Computed values

When TiGe3O8 [P-4m2] is calculated with PBEsol (remark: doubtful: the cell and its end members may not have kept one structure), the energy of mixing from TiO2 and GeO2 in the Fd-3m structure is -27.76 meV/atom.
We ran r2SCAN+SOC on (NH<sub>4</sub>)<sub>2</sub>C<sub>4</sub>O<sub>4</sub> [C2/m, no. 12] and found that its valence spin splitting is 0.00 meV, its valence spin splitting coefficient α is 0.00 eV Å, its conduction spin splitting is 0.00 meV and its conduction spin splitting coefficient α is 0.00 eV Å.
When the strontium gallium germanide Sr<sub>2</sub>Ga<sub>5</sub>Ge<sub>3</sub> [P-4m2, no. 115] is calculated with r2SCAN, the colour CIELAB (L*) is 81, the colour CIELAB (a*) is 2, the colour CIELAB (b*) is -4 and the colour CIELAB (C*) is 4.
When Pb2SrS3 [Immm] is calculated with PBEsol, the volume is 26.1 Å³/atom.
When NiFeSnO₄ [Imma, orthorhombic] is calculated with r2SCAN+U, the energy above hull is 34 meV/atom, the density is 6.05 g/cm³ and the formation energy with spin-orbit coupling is -1.604 eV/atom.
We ran HSE06 on KNbO3 [Pm-3m] (+3% uniaxial strain along [001]) and found that its calculated band gap is 2.75 eV.
We ran r2SCAN on PtCu2Sn4 [R-3m] and found that its field gradient Vzz (Cu) is -2.69 ×10²¹ V/m², its field gradient's asymmetry (Cu) is 0.00, its quadrupole coupling size (Cu) is 14.3 MHz and its highest NQR line (Cu) is 7.15 MHz.
When the lanthanum neptunium oxide La<sub>3</sub>NpO<sub>7</sub> [P-1, no. 2] is calculated with r2SCAN+U, the energy of formation is -3.72 eV/atom.
We ran HSE06 on Pd5Zn [Cmmm] and found that its energy of formation is -0.33 eV/atom.
When Al<sub>2</sub>Ca<sub>2</sub>S<sub>2</sub>Se<sub>3</sub> [P-3m1, no. 164] is calculated with LDA, the lowest optical phonon at the zone centre (negative if imaginary) is 39.19 cm⁻¹.
We ran LDA on Ru<sub>2</sub>Al<sub>3</sub> intermetallic [I4/mmm, no. 139] (+1% [100] uniaxial strain) and found that its density of states within about 0.2 eV of the Fermi level is 0.270 states/eV per atom, its energy relative to the unstrained cell is 1.111 meV/atom and its uniaxial stress, positive in tension is 2.749 GPa.
When the francium lithium cerium iodide Fr<sub>2</sub>LiCeI<sub>6</sub> [Fm-3m, no. 225] is calculated with r2SCAN+U, the net moment is 0.10 μB/atom.